Simulation summary

cubic Ba2InIrO6 (Fm-3m)
functional: r2SCAN
remark: has imaginary modes
largest imaginary phonon frequency: -361 cm⁻¹

PbFCl-type LaSeF (P4/nmm)
functional: r2SCAN
conduction-band density-of-states effective mass: 0.54 m₀
conduction-band effective DOS at 300 K: 1e+19 per cm³
energy separation between the two lowest conduction bands: 0.89 eV
effective mass of a hole (m*_h): 0.85 m₀
m*_DOS,h: 2.1 m₀
effective density of states in the valence band at 300 K: 7.4e+19 per cm³